compound	symmetry	case	functional	remark	result
ordered Cs$_{0.8}$Rb$_{0.2}$Br	I4/mmm, tetragonal	-	r²SCAN+rVV10	-	mean Cs Bader volume 40.6 Å^3; mean Rb Bader volume 31.6 Å^3; mean Br Bader volume 48.8 Å^3
titanium oxide (Ti$_{3}$O)	P312, trigonal	neutral O vacancy (V$_\text{O}$), Wyckoff site 2g, x = 0, y = 0, z = 0.33, oxygen-rich environment	DFT (r2SCAN)	-	ΔE$_{f}$ without atomic relaxation 6.03 eV; change in total magnetic moment 0.0 μB
Ag4TiSe4	I-42m	electrons	r²SCAN + SOC	The undoped crystal's own electrons and holes change the coefficient by 10 μV/K or more up to 10¹⁸ per cm³ at 900 K, and the second set's often at heavier doping and lower temperature too. Those values hang on the gap, and on giving electrons and holes the same relaxation time. r2SCAN usually makes a gap too narrow	900 K Seebeck coefficient when doped to 1e+18 carriers per cubic centimeter -652 uV/K; 900 K Seebeck coefficient when doped to 1e+19 carriers per cubic centimeter -537 uV/K; 900 K Seebeck coefficient when doped to 1e+20 carriers per cubic centimeter -341 uV/K; 900 K Seebeck coefficient when doped to 1e+21 carriers per cubic centimeter -157 uV/K
P-3m1 Sc2C(01-11) on Pnma Ru4Si3(001)	-	-	r²SCAN+rVV10	-	work of separation 3.10 J/m^2; shortest interfacial contact distance 1.98 Å; Φ(Sc$_{2}$C) − Φ(Ru$_{4}$Si$_{3}$) -1.41 eV
Zr-Cu-Zn compound Zr$_{2}$CuZn$_{16}$	R3m, rhombohedral	-	DFT (r2SCAN)	-	volume 14.5 Å³/atom
CaC8O4F4·4H2O	P21/m	-	r²SCAN+rVV10	-	ratio of bulk modulus to shear modulus 2.67; compressional wave velocity 4.92 km/s; shear sound velocity 2.46 km/s; average sound velocity 2.76 km/s; characteristic Debye temperature Θ 392 K; minimal lattice thermal conductivity (k$_{min}$) 1.2 W m⁻¹ K⁻¹
Lu-Zn-Sn compound LuZnSn$_{2}$	P4/nmm, tetragonal	-	PBEsol + SOC	-	resistivity ρ$_{a}$ at room temperature 21 μΩ·cm; c-axis resistivity at room temperature 36 μΩ·cm
aluminum niobium oxide (AlNbO$_{4}$)	Cmmm, orthorhombic	-1% equibiaxial strain in (100)	hybrid DFT (HSE06)	-	volume 10.0 Å³/atom
chromium titanium oxide (CrTi$_{2}$O$_{5}$)	P$\bar{1}$, triclinic	(010) surface plane, top layer Cr$_{2}$O$_{2}$, then O and, on the other side, top layer O, then O and 2 Ti	r²SCAN+U	-	mean specific surface energy 1.25 J/m^2; tensile surface stress averaged over both faces and all in-plane directions 0.4 N/m
HfWO4	-	(100) film, about 10 Å thick ({110} on the underlying tetragonal axes), with Se for the outermost O	DFT (PBEsol)	-	average distance from each atom to its closest neighbor 2.069 Å; thickness between the outermost atoms 11.24 Å; shortest interatomic distance between a substituted site and the remainder of the film 2.602 Å
ZnAl2Se4	Pm	-	r²SCAN+rVV10	-	m$_{e}$* (DOS) 0.19 m0; effective density of states for electrons at room temperature 2.2e+18 cm⁻³; energy separation to the next conduction band 0.41 eV; effective mass (holes) 0.92 m0; density of states effective mass of holes 2.0 m0; effective DOS N$_{v}$ (T = 300 K) 7.1e+19 cm⁻³
BaIBr	Pnma, orthorhombic	-	DFT (r2SCAN)	-	softest optical mode frequency at q = 0 (negative if unstable) 45.68 cm^-1; mean electronic dielectric constant ε$_{∞}$ 3.788; long-wavelength refractive index n$_{∞}$ averaged over polarisation directions 1.946